Computed values

Within DFT-r2SCAN, tetragonal Mg4In (space group I4/m, #87) is found to have an energy above the convex hull of 18 meV atom⁻¹, a cohesive energy of 1.92 eV atom⁻¹, a D(EF) of 0.38 per eV per atom, an unenhanced Sommerfeld coefficient γ of 4.45 mJ/(mol K²) and a ρ of 3.14 g cm⁻³.
Within DFT-r2SCAN, orthorhombic TaVNi (space group Imma, #74) is found to have an energy above the convex hull of 50 meV atom⁻¹, a cohesive energy of 5.94 eV atom⁻¹, a D(EF) of 1.10 per eV per atom, an unenhanced Sommerfeld coefficient γ of 7.77 mJ/(mol K²), a ρ of 11.67 g cm⁻³ and a ΔHf (incl. SOC) of -0.183 eV atom⁻¹.
Within DFT-r2SCAN, orthorhombic Nb6GaC4 (space group Cmcm, #63) is found to have an energy above the convex hull of 19 meV atom⁻¹, a cohesive energy of 7.18 eV atom⁻¹, a D(EF) of 0.35 per eV per atom, an unenhanced Sommerfeld coefficient γ of 9.1 mJ/(mol K²) and a ρ of 7.85 g cm⁻³.
orthorhombic Ti6IrC4 (space group Cmcm, #63) was studied in DFT-r2SCAN, where its energy above the convex hull equals 36 meV atom⁻¹, its cohesive energy equals 6.91 eV atom⁻¹, its D(EF) equals 0.26 per eV per atom, its unenhanced Sommerfeld coefficient γ equals 6.8 mJ/(mol K²), its ρ equals 6.69 g cm⁻³ and its ΔHf (incl. SOC) equals -0.933 eV atom⁻¹.
monoclinic MnNi3Cu4 (space group C2/m, #12) was studied in DFT-r2SCAN, where its energy above the convex hull equals 88 meV atom⁻¹, its cohesive energy equals 4.11 eV atom⁻¹, its D(EF) equals 0.54 per eV per atom, its unenhanced Sommerfeld coefficient γ equals 10.16 mJ/(mol K²) and its ρ equals 8.92 g cm⁻³.
Pd3Au2Sn (space group Cmmm) was studied in DFT-r2SCAN, where its energy above the convex hull equals 32 meV atom⁻¹, its cohesive energy equals 4.04 eV atom⁻¹, its D(EF) equals 0.32 per eV per atom, its unenhanced Sommerfeld coefficient γ equals 4.44 mJ/(mol K²), its ρ equals 13.8 g cm⁻³ and its ΔHf (incl. SOC) equals -0.297 eV atom⁻¹.
Within DFT-r2SCAN, monoclinic Cu3Au4Al2 (space group C2/m, #12) is found to have an energy above the convex hull of 23 meV atom⁻¹, a cohesive energy of 3.83 eV atom⁻¹, a D(EF) of 0.27 per eV per atom, an unenhanced Sommerfeld coefficient γ of 5.67 mJ/(mol K²), a ρ of 12.78 g cm⁻³ and a ΔHf (incl. SOC) of -0.229 eV atom⁻¹.
Within r2SCAN+rVV10, monoclinic Y6CoTe5 (space group C2/m, #12) is found to have an energy above the convex hull of 0.0 meV atom⁻¹, a cohesive energy of 5.01 eV atom⁻¹, a D(EF) of 0.21 per eV per atom, an unenhanced Sommerfeld coefficient γ of 5.9 mJ/(mol K²), a ρ of 5.95 g cm⁻³ and a ΔHf (incl. SOC) of -1.371 eV atom⁻¹.
Within DFT-r2SCAN, orthorhombic PtZn2 (space group Cmcm, #63) is found to have an energy above the convex hull of 0.0 meV atom⁻¹, a cohesive energy of 3.39 eV atom⁻¹, a D(EF) of 0.21 per eV per atom, an unenhanced Sommerfeld coefficient γ of 1.50 mJ/(mol K²), a ρ of 12.78 g cm⁻³ and a ΔHf (incl. SOC) of -0.489 eV atom⁻¹.
tetragonal Ca2Pt4Zn3Ge (space group P-4m2, #115) was studied in DFT-r2SCAN, where its energy above the convex hull equals 50 meV atom⁻¹, its cohesive energy equals 4.29 eV atom⁻¹, its D(EF) equals 0.34 per eV per atom, its unenhanced Sommerfeld coefficient γ equals 8.0 mJ/(mol K²), its ρ equals 10.12 g cm⁻³ and its ΔHf (incl. SOC) equals -0.746 eV atom⁻¹.
cubic TiTcBe4 (space group F-43m, #216) was studied in DFT-r2SCAN, where its energy above the convex hull equals 0.0 meV atom⁻¹, its cohesive energy equals 4.80 eV atom⁻¹, its D(EF) equals 0.61 per eV per atom, its unenhanced Sommerfeld coefficient γ equals 8.70 mJ/(mol K²) and its ρ equals 4.94 g cm⁻³.
Within DFT-r2SCAN, tetragonal Hf5MnSn2 (space group I4/mcm, #140) is found to have an energy above the convex hull of 0.0 meV atom⁻¹, a cohesive energy of 5.54 eV atom⁻¹, a D(EF) of 0.59 per eV per atom, an unenhanced Sommerfeld coefficient γ of 11.04 mJ/(mol K²), a ρ of 11.75 g cm⁻³ and a ΔHf (incl. SOC) of -0.344 eV atom⁻¹.
monoclinic Sr2RhAu (space group P21/m, #11) was studied in DFT-r2SCAN, where its energy above the convex hull equals 36 meV atom⁻¹, its cohesive energy equals 3.61 eV atom⁻¹, its D(EF) equals 0.29 per eV per atom, its unenhanced Sommerfeld coefficient γ equals 2.72 mJ/(mol K²), its ρ equals 7.20 g cm⁻³ and its ΔHf (incl. SOC) equals -0.503 eV atom⁻¹.
Within DFT-r2SCAN, orthorhombic La3Ge3Si2 (space group Cmcm, #63) is found to have an energy above the convex hull of 82 meV atom⁻¹, a cohesive energy of 4.83 eV atom⁻¹, a D(EF) of 0.49 per eV per atom, an unenhanced Sommerfeld coefficient γ of 9.20 mJ/(mol K²) and a ρ of 5.92 g cm⁻³.
Within r2SCAN+rVV10, rhombohedral PtAuBi6 (space group R-3, #148) is found to have an energy above the convex hull of 60 meV atom⁻¹, a cohesive energy of 3.20 eV atom⁻¹, a D(EF) of 0.44 per eV per atom, an unenhanced Sommerfeld coefficient γ of 8.40 mJ/(mol K²), a ρ of 12.16 g cm⁻³ and a ΔHf (incl. SOC) of -0.006 eV atom⁻¹.
Ca3Pd9B2As (space group P-3m1) was studied in DFT-r2SCAN, where its energy above the convex hull equals 54 meV atom⁻¹, its cohesive energy equals 4.53 eV atom⁻¹, its D(EF) equals 0.18 per eV per atom, its unenhanced Sommerfeld coefficient γ equals 6.3 mJ/(mol K²) and its ρ equals 7.62 g cm⁻³.
Within DFT-r2SCAN, MoRuZn (space group I4mm) is found to have an energy above the convex hull of 81 meV atom⁻¹, a cohesive energy of 4.49 eV atom⁻¹, a D(EF) of 0.47 per eV per atom, an unenhanced Sommerfeld coefficient γ of 3.30 mJ/(mol K²) and a ρ of 10.19 g cm⁻³.
monoclinic Pd8AuZn2 (space group C2/m, #12) was studied in DFT-r2SCAN, where its energy above the convex hull equals 4 meV atom⁻¹, its cohesive energy equals 3.84 eV atom⁻¹, its D(EF) equals 0.69 per eV per atom, its unenhanced Sommerfeld coefficient γ equals 17.8 mJ/(mol K²), its ρ equals 11.99 g cm⁻³ and its ΔHf (incl. SOC) equals -0.281 eV atom⁻¹.
Within r2SCAN+rVV10, orthorhombic CaAgBi (space group Pnma, #62) is found to have an energy above the convex hull of 10 meV atom⁻¹, a cohesive energy of 3.28 eV atom⁻¹, a D(EF) of 0.004 per eV per atom, an unenhanced Sommerfeld coefficient γ of 0.03 mJ/(mol K²), a ρ of 7.57 g cm⁻³ and a ΔHf (incl. SOC) of -0.618 eV atom⁻¹.
Within DFT-r2SCAN, cubic Na16Ba6N (space group Im-3m, #229) is found to have an energy above the convex hull of 12 meV atom⁻¹, a cohesive energy of 1.57 eV atom⁻¹, a D(EF) of 0.74 per eV per atom, an unenhanced Sommerfeld coefficient γ of 40.0 mJ/(mol K²) and a ρ of 2.08 g cm⁻³.
Ti2AuGa (space group Cmmm) was studied in DFT-r2SCAN, where its energy above the convex hull equals 9 meV atom⁻¹, its cohesive energy equals 4.40 eV atom⁻¹, its D(EF) equals 0.53 per eV per atom, its unenhanced Sommerfeld coefficient γ equals 5.00 mJ/(mol K²), its ρ equals 9.23 g cm⁻³ and its ΔHf (incl. SOC) equals -0.518 eV atom⁻¹.
Within DFT-r2SCAN, rhombohedral Sr2Au15Sn2 (space group R-3m, #166) is found to have an energy above the convex hull of 25 meV atom⁻¹, a cohesive energy of 3.54 eV atom⁻¹, a D(EF) of 0.29 per eV per atom, an unenhanced Sommerfeld coefficient γ of 13.1 mJ/(mol K²), a ρ of 14.29 g cm⁻³ and a ΔHf (incl. SOC) of -0.309 eV atom⁻¹.
Within DFT-r2SCAN, Sr2CaNi9 (space group R-3m) is found to have an energy above the convex hull of 62 meV atom⁻¹, a cohesive energy of 3.96 eV atom⁻¹, a D(EF) of 0.70 per eV per atom, an unenhanced Sommerfeld coefficient γ of 19.8 mJ/(mol K²) and a ρ of 6.86 g cm⁻³.
Zr3C2N (space group C2/c) was studied in DFT-r2SCAN, where its energy above the convex hull equals 0.0 meV atom⁻¹, its cohesive energy equals 7.55 eV atom⁻¹, its D(EF) equals 0.20 per eV per atom, its unenhanced Sommerfeld coefficient γ equals 2.82 mJ/(mol K²) and its ρ equals 6.77 g cm⁻³.